Computed values

Ba6Nb2O11 (P1) was studied in DFT-r2SCAN, where its spontaneous polarization Ps equals 8.3 μC/cm2, its upper-bound estimate of the polarization reversal barrier Eb equals 28.7 meV per atom, its upper bound to the double-well depth of the polar distortion equals -0.7 meV per atom, its upper bound on the ideal switching field equals 127 MV/cm and its energy of the nonpolar reference structure relative to the polar phase equals -0.7 meV per atom.

Nb on Ti's site in Hf2TiS6 (C2/m) was studied in r2SCAN+rVV10 with HSE06 band edges, where its charge-state transition level (+1/0) referenced to the VBM equals 0.92 eV and its charge-state transition level (+1/0) under the CBM equals 0.39 eV.

Tl2WI2Cl4 (C2/m) was studied in DFT-HSE06, where its max. abs. magnetic moment per W atom (within atomic spheres) equals 1.19 μ_B.

Within r2SCAN+U, PbBi2Fe2TiO9 (Cmm2) is found to have a 2p orbital population per O atom (occupied states) of 5.0 and a mean energy of the filled oxygen 2p states measured from the valence band edge of -2.76 eV.

Fe2Zn (P-3m1) was studied in r2SCAN+rVV10, where its mass per unit volume equals 8.22 g/cm^3, its energy relative to competing phases equals 41 meV per atom, its atomization energy per atom equals 3.82 eV atom⁻¹ and its total density of states (TDOS) at EF equals 0.51 per eV per atom.

Within DFT-r2SCAN, Ca2CoZnC (P4/mmm) is found to have a Co quadrupolar coupling magnitude of 99.0 MHz, a highest zero-field quadrupole resonance frequency of the Co nuclei of 21.2 MHz, an EFG tensor eigenvalue Vzz for Zn of -3.50 ×10²¹ V/m², a (Vxx − Vyy)/Vzz at the Zn site of 0.06, a Zn quadrupolar coupling magnitude of 10.3 MHz and a highest zero-field quadrupole resonance frequency of the Zn nuclei of 3.10 MHz.

Within r2SCAN+U, Ba2FeSbO6 (Fm-3m) is found to have a lattice vibrational free energy at 50 K of 56 meV per atom, a lattice vibrational free energy at 100 K of 54 meV per atom, a lattice vibrational free energy at 200 K of 43 meV per atom, a lattice vibrational free energy at 298 K of 24 meV per atom, a lattice vibrational free energy at 600 K of -73 meV per atom and a lattice vibrational free energy at 1000 K of -258 meV per atom.

CaAgBi (P63mc) was studied in GW (G0W0 from HSE06), where its quasiparticle renormalization factor Z at the VBM equals 0.73 and its quasiparticle renormalization factor Z at the CBM equals 0.72.

P4/nmm WO3(001) on Fd-3m Gd2Ti2O7(100) was studied in r2SCAN+rVV10 with HSE06 band edges (remark: 4f levels left out), where its valence band offset (WO3 relative to Gd2Ti2O7) equals -1.26 eV and its conduction band offset (WO3 relative to Gd2Ti2O7) equals -4.08 eV.

Within r2SCAN shifted to the HSE06 gap, Zn2SiO5 (Imm2) is found to have a direct-transition absorption onset at α = 1 × 10⁴ cm⁻¹ of 4.64 eV, a computed onset energy in excess of the band gap Eg of 0.24 eV, a direct-transition absorption onset at α = 10 × 10⁴ cm⁻¹ of 6.26 eV, a 589 nm absorption coefficient due to k-conserving transitions of 0.00 per μm and a photovoltaic efficiency limit of a 0.5 μm film from direct optical transitions of 0.0 %.

Within DFT-r2SCAN, Hf2RhAs (P21/m) is found to have a cell volume per atom of 18 Å3/atom.

ZnIrSbO6 (P42nm) was studied in DFT-HSE06, where its computed minimum direct energy gap equals 1.85 eV.